Simulation summary

| formula | space group | case | method | remark | result |
|---|---|---|---|---|---|
| columbite-type ZnV2O6 | - | N replacing O (N_O), site 8d at 0.08 0.12 0.6 | r2SCAN with HSE06 band edges | further charges may be stable | (+3/-1) transition level above the valence band 1.80 eV; (+3/-1) transition level below the conduction band 1.70 eV |
| vacancy-ordered double perovskite Cs2TeI6 | - | Sr replacing Cs (SrCs) | r2SCAN+rVV10 with HSE06 band edges | further charges may be stable | (+1/0) donor level above the valence band 1.40 eV; donor ionization energy (+1/0) 0.37 eV |
| Bi4V2O11 | P-1 | interstitial H | DD-RSH-CAM | - | (+1/0) donor level above the valence band 1.58 eV; donor ionization energy (+1/0) 2.47 eV |
| monoclinic HfO2 | - | F-La pair (FO–LaHf) | DFT-HSE06 | - | (+1/0) donor level above the valence band 0.52 eV; donor ionization energy (+1/0) 5.17 eV; (0/-2) transition level above the valence band 5.57 eV; (0/-2) transition level below the conduction band 0.12 eV |
| wurtz-stannite Ag2CdGeS4 | - | Sr replacing Ag (SrAg) | DFT-HSE06 | further charges may be stable | (+1/0) donor level above the valence band 1.73 eV; donor ionization energy (+1/0) 0.03 eV |
| C4H2Cl2N4O2 | C2/c | H vacancy (VH), site 8f at 0.1 0.07 0.01 | DD-RSH-CAM | - | (+1/0) donor level above the valence band 2.64 eV; donor ionization energy (+1/0) 2.59 eV; acceptor ionization energy (0/-1) 3.33 eV; (0/-1) acceptor level below the conduction band 1.90 eV |
| BaNiO2 | Cmcm | La replacing Ba (LaBa) | DFT-HSE06 | - | (+1/0) donor level above the valence band 1.83 eV; donor ionization energy (+1/0) 0.85 eV |
| CdZnSe2 | Cm | Se interstitial (Se_i) | r2SCAN+rVV10 with HSE06 band edges | - | (+1/0) donor level above the valence band 0.31 eV; donor ionization energy (+1/0) 1.54 eV |
| Al2BiSb | I-42d | Mg on Al's site | r2SCAN+rVV10 with HSE06 band edges | - | acceptor ionization energy (0/-1) 0.03 eV; (0/-1) acceptor level below the conduction band 1.24 eV |
| cotunnite-type CaH2 | - | Gd replacing Ca (GdCa) | r2SCAN with HSE06 band edges | further charges may be stable; 4f levels left out | (+1/0) donor level above the valence band 3.78 eV |
| chalcopyrite MgSnAs2 | I-42d | Mg vacancy (VMg) | r2SCAN+rVV10 with HSE06 band edges | further charges may be stable | (+2/+1) double donor level above the valence band 0.31 eV; (+2/+1) double donor level below the conduction band 0.99 eV; (+1/0) donor level above the valence band 0.45 eV; donor ionization energy (+1/0) 0.85 eV; (0/-2) transition level above the valence band 0.51 eV; (0/-2) transition level below the conduction band 0.79 eV |
| CdSiSb2 | I-42d | In on Cd's site | DFT-HSE06 | - | (+1/0) donor level above the valence band 0.94 eV; donor ionization energy (+1/0) 0.00 eV |
| NdOCl | P4/nmm | Nd vacancy | r2SCAN with HSE06 band edges | 4f levels left out | (+3/+2) triple donor level above the valence band 0.74 eV; (+3/+2) triple donor level below the conduction band 5.33 eV; (+2/+1) double donor level above the valence band 0.96 eV; (+2/+1) double donor level below the conduction band 5.10 eV; (-2/-3) triple acceptor level above the valence band 2.17 eV; (-2/-3) triple acceptor level below the conduction band 3.90 eV |
| Mo2O4(P2O7) | Pnma | interstitial Cu (Cu_i) | DFT-HSE06 | - | (+2/+1) double donor level above the valence band 2.08 eV; (+2/+1) double donor level below the conduction band 2.14 eV; (+1/0) donor level above the valence band 3.56 eV; donor ionization energy (+1/0) 0.66 eV |
| Na2Ga2GeO6 | C2/m | vanadium replacing Ga | DFT-HSE06 | - | (+2/+1) double donor level above the valence band 0.84 eV; (+2/+1) double donor level below the conduction band 4.31 eV; (+1/0) donor level above the valence band 2.27 eV; donor ionization energy (+1/0) 2.88 eV; acceptor ionization energy (0/-1) 4.65 eV; (0/-1) acceptor level below the conduction band 0.50 eV |
| 2H-SnS2 | P-3m1 | Al on Sn's site | DFT-HSE06 | - | (+1/-1) transition level above the valence band 0.89 eV; (+1/-1) transition level below the conduction band 1.51 eV |